r²SCAN+rVV10 run on Hf2S(10-10) [P63/mmc]/TlBr(110) [Pm-3m] interface (remark: this method failed a lab check: work of separation) finished: work of interfacial separation = 0.976 J/m²
r²SCAN+rVV10 run on Mg(0001) [P63/mmc]/MoP(10-10) [P-6m2] interface finished: work of interfacial separation = 2.13 J/m², smallest cross-interface atomic separation = 2.46 Å, work function of the film minus that of the substrate = -1.52 eV
r²SCAN+rVV10 run on PtS(101) [P42/mmc]/Rb2PaF7(001) [C2/c] interface, lattice match 2 finished: work of interfacial separation = 0.463 J/m², smallest cross-interface atomic separation = 2.20 Å, potential step due to the interface dipole = 2.13 eV
r²SCAN+rVV10 run on LiBr(100) [Fm-3m]/Bi2Al4O9(010) [Pbam] interface finished: work of interfacial separation = 0.276 J/m², smallest cross-interface atomic separation = 1.91 Å, potential step due to the interface dipole = 1.47 eV